Calculated properties

HSE06 hybrid DFT gives a tantalum-for-strontium substitution in SrRh$_2$B$_2$ in Fddd (1 in every 8 substituted) a D(E) averaged from about 0.4 eV below to about 0.4 eV above E$_F$ of 0.255 states/eV per atom.

BEEF-vdW predicts that ZrTaC$_2$ in P4mm (keeping the TiTaC$_2$ lattice) has a D(E) averaged from about 0.4 eV below to about 0.4 eV above E$_F$ of 0.256 states/eV per atom.

DFT-LDA gives a neutral niobium antisite on the ruthenium site (13-fold site) in NbRu$_3$Si$_2$ in P4/mmm (supercell of 24 atoms) a D(E) averaged from about 0.4 eV below to about 0.4 eV above E$_F$ of 0.508 states/eV per atom.

WC predicts that VS in P6$_3$mc (↑↓↑↓ spin order) has a D(E) averaged from about 0.4 eV below to about 0.4 eV above E$_F$ of 0.794 states/eV per atom, a largest local magnetic moment (spin contribution) of 1.775 μ_B and an E − E(FM start) of -22.43 meV per V atom.